Computed values

Formula  Space group  System  Method  Frequency of the lowest Γ-point optical mode (negative values denote imaginary frequencies) [1/cm]
CsAuF6  R-3m, #166  under biaxial strain of +1% in the (0001) plane, other dimensions fixed  DFT-r2SCAN  -35.76
Co2PtCu  Pmmm  -  DFT-r2SCAN  39.42
Fr2GeCl4  I4/mmm  -  DFT-HSE06  -155.6
TaP  I41md, #109  under uniaxial strain of -1.2% in the [001] direction  DFT-r2SCAN  143.4
cinnabar (HgS)  P3221  +3% biaxial strain in the (0001) plane, other dimensions held  PET-OMAD-S+D3(BJ) (machine-learned potential)  33.07
CuNb3O8  C2/c  -  DFT-PBEsol  70.26
Pd2CuSn4  R-3m, #166  applied [0001]–[1-100] shear of +5.4%  PET-OMAD-S (machine-learned potential)  54.31
HfTaV2Ge2  P4mm, #99  -  PET-OMAD-S (machine-learned potential)  86.27